Simulation summary

Q: What does DFT-PBE give for hexagonal Zr2V3Co (P6_3/mmc)?
A: The total magnetic moment is 0.00 μB/formula unit.

Task: estimate the DFT-r2SCAN result for wolframite-type NiMoO4 (P2/c).
Answer: magnetic moment 0.00 μB/formula unit

Task: estimate the DFT-HSE06 result for monoclinic MnPdSeS3 (Cm) (remark: another spin order may be lower).
Answer: total magnetic moment 3.0 μB per formula unit

Q: What does DFT-PBEsol give for tetragonal La3Mn2N6 (I4/mmm)?
A: The magnetic moment per formula unit is 0.00 μB.

Task: estimate the r2SCAN+U result for monoclinic NiTi(PO4)2 (P2_1/m).
Answer: net magnetic moment per f.u. 0.00 μ_B

Task: estimate the DFT-r2SCAN result for rock-salt SrTe (Fm-3m).
Answer: magnetic moment per formula unit 0.00 μB

Q: What does PBEsol+SOC give for rhombohedral AmBi (R-3m)?
A: The magnetic moment per formula unit is 0.00 μB.

Task: estimate the DFT-r2SCAN result for trigonal HfNbVN3 (P312) (remark: another spin order may be lower).
Answer: total spin moment 1.00 μB/formula unit

Task: estimate the r2SCAN+rVV10 result for monoclinic AgSc2O2(PO4) (P2_1/c).
Answer: magnetic moment 0.00 μB per formula unit

Q: What does PBE0 give for rhombohedral KSbF6 (R-3)?
A: The net moment is 0.00 μB/formula unit.

Q: What does DFT-r2SCAN give for Sn(PO4)F (P4/n)?
A: The net magnetic moment per f.u. is 0.00 μ_B.

Q: What does DFT-r2SCAN give for Y4Ta3C7 (R-3m) (remark: the magnetic order is undecided)?
A: The net moment per formula unit is 0.51 μB.

Q: What does r2SCAN+U+rVV10 give for MnHfF6 (C2/m)?
A: The total magnetic moment is 5.00 μB/formula unit.

Task: estimate the DFT-r2SCAN result for tetragonal V2MoB2 (P4/mbm).
Answer: total magnetic moment 0.00 μB/formula unit

Q: What does HLE17 give for orthorhombic TaNb2Cr2N5 (Imm2) (remark: another spin order may be lower)?
A: The total magnetic moment is 6.44 μB per formula unit.

Task: estimate the DFT-r2SCAN result for orthorhombic FeNiRh4 (Pmmm).
Answer: magnetic moment 0.37 μB per formula unit

Task: estimate the DFT (LDA) result for rhombohedral MnFe3Si4 (R3).
Answer: total magnetic moment per formula unit 0.63 μB

Task: estimate the HSEsol result for Ba2H3I (P-3m1).
Answer: total magnetic moment 0.00 μB per formula unit

Task: estimate the r2SCAN+rVV10 result for monoclinic KInSn2S6 (C2/m).
Answer: net magnetic moment 0.00 μB/formula unit

Task: estimate the r2SCANh result for tetragonal Sr20Au7InO32 (I-42m).
Answer: net magnetic moment 0.00 μB/formula unit

Task: estimate the r2SCAN+rVV10 result for tetragonal Rb2BaSnTe4 (I-42m).
Answer: magnetic moment per formula unit 0.00 μB

Q: What does DFT-r2SCAN give for Co2PdPt (P-1) (remark: another spin order may be lower)?
A: The magnetic moment is 4.83 μB/formula unit.

Q: What does DFT-r2SCAN give for tetragonal YMn2SnSi (I4mm)?
A: The magnetic moment is 0.00 μB/formula unit.

Task: estimate the DFT-PBEsol result for tetragonal FeCo4Sn5 (P4/mmm) (remark: another spin order may be lower).
Answer: net magnetic moment 3.72 μB/formula unit

Q: What does MGGAC give for tetragonal NbFe4Pt5 (P4/mmm) (remark: other calculations of this phase find no net moment)?
A: The total magnetic moment per formula unit is 14.36 μB.

Task: estimate the r2SCAN+D3 result for TbMnO3 (Pnma) (remark: in its own antiferromagnetic order; 4f moments left out).
Answer: magnetic moment 0.00 μB per formula unit

Task: estimate the r2SCAN+rVV10 result for tetragonal SiO2 (I-4m2).
Answer: total spin moment 0.00 μB/formula unit

Task: estimate the DFT-r2SCAN result for Ti3SbN (Pm-3m).
Answer: total magnetic moment 2.94 μB per formula unit

Q: What does DFT-r2SCAN give for CuNiCr4Se8 (F-43m)?
A: The magnetic moment is 9.32 μB per formula unit.

Task: estimate the r2SCAN+rVV10 result for rhombohedral AgSbS2 (R-3).
Answer: total magnetic moment per formula unit 0.00 μB

Task: estimate the DFT-r2SCAN result for orthorhombic GdFe2AsN (Cmcm).
Answer: magnetic moment 0.00 μB/formula unit

Task: estimate the DFT-r2SCAN result for 3R beta-CuSCN (R3m).
Answer: total spin moment per formula unit 0.00 μB